Computed values

Crystal & Space group & Method & Result \\
\hline
B33 PdZr & - & DFT (r2SCAN) & interband ε2 (3 eV) 11; interband ε2 (5 eV) 10 \\
Y2Cu2Si3 & Cmcm & DFT (r2SCAN) & interband ε2 (0.5 eV) 27; interband ε2 (0.75 eV) 28; interband ε2 (1 eV) 22; interband ε2 (1.25 eV) 21; interband ε2 (1.5 eV) 23; interband ε2 (2 eV) 20 \\
AlZnPtSc & #216 & DFT (r2SCAN) & interband ε2 (0.5 eV) 0.85; interband ε2 (0.75 eV) 0.38; interband ε2 (1 eV) 7.1; interband ε2 (1.25 eV) 53; interband ε2 (1.5 eV) 53; interband ε2 (2 eV) 14 \\
Ga$_{2}$Au$_{3}$Ag & #15 & DFT (r2SCAN) & interband ε2 (3 eV) 8.6; interband ε2 (5 eV) 4.6 \\
Zn$_{2}$AcSr & #225 & DFT (r2SCAN) & interband ε2 (3 eV) 5.5; interband ε2 (5 eV) 3.3 \\
LaCa$_{5}$ & #123 & DFT (r2SCAN) & interband ε2 (3 eV) 2.6; interband ε2 (5 eV) 2.2 \\
Cu$_{2}$Sb$_{2}$Se$_{5}$ & #12 & r²SCAN+rVV10 & interband ε2 (0.5 eV) 26; interband ε2 (0.75 eV) 14; interband ε2 (1 eV) 8.0; interband ε2 (1.25 eV) 8.8; interband ε2 (1.5 eV) 6.6; interband ε2 (2 eV) 8.6 \\
AuY$_{6}$Se$_{3}$S$_{2}$ & #12 & DFT (r2SCAN) & interband ε2 (0.5 eV) 32; interband ε2 (0.75 eV) 36; interband ε2 (1 eV) 29; interband ε2 (1.25 eV) 25; interband ε2 (1.5 eV) 18; interband ε2 (2 eV) 8.6 \\
L12 Au$_{3}$Ag & #221 & DFT (r2SCAN) & interband ε2 (3 eV) 7.9; interband ε2 (5 eV) 4.2 \\
Ga$_{5}$Pd$_{3}$Ba$_{2}$ & #72 & DFT (r2SCAN) & interband ε2 (3 eV) 7.2; interband ε2 (5 eV) 5.3 \\
ScPd5Te & P4/mmm & DFT (r2SCAN) & interband ε2 (0.5 eV) 45; interband ε2 (0.75 eV) 34; interband ε2 (1 eV) 25; interband ε2 (1.25 eV) 40; interband ε2 (1.5 eV) 45; interband ε2 (2 eV) 27 \\
SrPd4Sn2 & P42/mnm & DFT (r2SCAN) & interband ε2 (0.5 eV) 59; interband ε2 (0.75 eV) 44; interband ε2 (1 eV) 36; interband ε2 (1.25 eV) 30; interband ε2 (1.5 eV) 23; interband ε2 (2 eV) 12 \\
Ga$_{2}$Ni$_{6}$Er$_{3}$ & #229 & DFT (r2SCAN) & interband ε2 (3 eV) 10; interband ε2 (5 eV) 6.0 \\
Bi$_{2}$La$_{3}$Te & #71 & r²SCAN+rVV10 & interband ε2 (3 eV) 10; interband ε2 (5 eV) 10 \\
LaYIr2Al & Imm2 & DFT (r2SCAN) & interband ε2 (0.5 eV) 57; interband ε2 (0.75 eV) 44; interband ε2 (1 eV) 35; interband ε2 (1.25 eV) 27; interband ε2 (1.5 eV) 22; interband ε2 (2 eV) 14 \\
TiYSi$_{3}$ & #194 & DFT (r2SCAN) & interband ε2 (0.5 eV) 38; interband ε2 (0.75 eV) 25; interband ε2 (1 eV) 29; interband ε2 (1.25 eV) 34; interband ε2 (1.5 eV) 22; interband ε2 (2 eV) 18 \\
SnY$_{6}$P$_{2}$S$_{3}$ & #12 & DFT (r2SCAN) & interband ε2 (3 eV) 6.6; interband ε2 (5 eV) 7.0 \\
GaZn$_{2}$Ag$_{2}$Mg$_{4}$ & #2 & DFT (r2SCAN) & interband ε2 (0.5 eV) 104; interband ε2 (0.75 eV) 87; interband ε2 (1 eV) 58; interband ε2 (1.25 eV) 51; interband ε2 (1.5 eV) 45; interband ε2 (2 eV) 25 \\
ZnPd$_{9}$Ta$_{2}$ & #123 & DFT (r2SCAN) & interband ε2 (3 eV) 22; interband ε2 (5 eV) 7.2 \\
Al$_{4}$IrSc$_{5}$ & #123 & DFT (r2SCAN) & interband ε2 (3 eV) 14; interband ε2 (5 eV) 7.9 \\
GaAu & #140 & DFT (r2SCAN) & interband ε2 (3 eV) 12; interband ε2 (5 eV) 4.2 \\
CoFeHf$_{2}$ & #123 & DFT (r2SCAN) & interband ε2 (0.5 eV) 29; interband ε2 (0.75 eV) 16; interband ε2 (1 eV) 12; interband ε2 (1.25 eV) 13; interband ε2 (1.5 eV) 14; interband ε2 (2 eV) 18 \\
PdZr$_{4}$C$_{2}$ & #63 & DFT (r2SCAN) & interband ε2 (3 eV) 12; interband ε2 (5 eV) 10 \\
InRh$_{2}$La$_{2}$ & #71 & DFT (r2SCAN) & interband ε2 (0.5 eV) 54; interband ε2 (0.75 eV) 41; interband ε2 (1 eV) 28; interband ε2 (1.25 eV) 19; interband ε2 (1.5 eV) 18; interband ε2 (2 eV) 17 \\